* orthorhombic VNb$_{2}$CN$_{2}$ [Amm2], at the lattice parameters of TaNb$_{2}$CN$_{2}$: r2SCAN electron-phonon coupling constant λ 0.426, electrons' mean free path at 300 K 3.376 nm